Computed values

1. CeEr<sub>2</sub>YN<sub>4</sub> in P2/m, no. 10: r²SCAN convex hull distance ΔE<sub>hull</sub> 23 meV per atom, DOS at E<sub>F</sub> 0.40 per eV per atom, Sommerfeld parameter γ from the bare DOS at E<sub>F</sub> 7.44 mJ/(mol K²), density 8.74 g/cm^3, M<sub>tot</sub> (excl. Er 4f) 0.00 μB per formula unit